First-principles data

Ta₂Si₃As in #151 by r2SCAN meta-GGA → unit cell volume 267.3 Å³, number of formula units Z 3
LiGaS₂ in #115 by TM → unit-cell volume (4 atoms) 77.43 Å³
LiDy₂VO₆ in #6 by r2SCAN meta-GGA → unit cell volume (10 atoms) 126.7 Å³
FeIr₃ in #25 by r2SCAN meta-GGA → unit-cell volume (4 atoms) 55.20 Å³, volume per atom 13.80 Å³
Ag5MnTe6 in C2/m by r²SCAN+rVV10 → unit cell volume 582.5 Å³, number of formula units Z 2, volume per atom 24.27 Å³
GaHf₃N₄ in #221 by r²SCAN+rVV10 → volume of the conventional unit cell 91.04 Å³, number of atoms in the cell 8, volume per atom 11.38 Å³
K₃VO₄ in #121 by r2SCAN meta-GGA → unit cell volume (Z = 2) 321.6 Å³, volume per atom 20.10 Å³
TiFe2Cd in P4/mmm by DFT (PBEsol) (remark: doubtful) → unit cell volume 55.43 Å³, number of formula units Z 1
PbSn₄S₂Te₃ in #107 by DFT (PBEsol) → unit-cell volume 580.5 Å³, number of formula units Z 2
ScMg4Rh4Ga in R-3m by r2SCAN meta-GGA → volume of the unit cell (hexagonal axes, 30 atoms) 465.0 Å³
wurtzite CdTe in #186 by r2SCAN meta-GGA → volume of the conventional unit cell (Z = 2) 141.1 Å³
SnSi in #38 by HSE06 hybrid DFT → unit cell volume 216.3 Å³, number of atoms in the cell 8, volume per atom 27.03 Å³
MoN in #139 by PET-OMat-S (machine-learned potential) → volume of the unit cell 92.05 Å³, number of formula units Z 4, volume per atom 11.51 Å³
CoTiSn in #194 by PET-OMAD-S (machine-learned potential) → cell volume (Z = 2) 90.27 Å³
Ag₂AuTlTiSe₄ in #111 by MACE-MPA-0 (machine-learned potential) → conventional cell volume (9 atoms) 265.5 Å³
CsAu3S2 in P-3m1 by r2SCAN meta-GGA → conventional cell volume 180.5 Å³, number of atoms in the cell 6